{"compound": "trigonal In2AlN3", "space_group": "P-3m1", "method": "PET-OMAD-S (machine-learned potential)", "unit cell volume [Å³]": 66.74, "number of formula units Z": 1, "volume per atom [Å³]": 11.12}
{"compound": "monoclinic La2Yb2Se5S", "space_group": "Cm", "method": "MACE-MPA-0 (machine-learned potential)", "remark": "doubtful: it relaxed to a cell whose proportions differ from the given one's by over 8%", "conventional cell volume [Å³]": 568.4, "number of formula units Z": 2, "volume per atom [Å³]": 28.42}
{"compound": "ZnAl2Se4", "space_group": "Fd-3m", "method": "HSE06", "volume of the conventional unit cell (56 atoms) [Å³]": 1188}
{"compound": "rhombohedral Mo6PbS8", "space_group": "R-3", "method": "PET-OMat-S (machine-learned potential)", "unit cell volume (hexagonal axes) [Å³]": 866.9, "number of formula units Z": 3}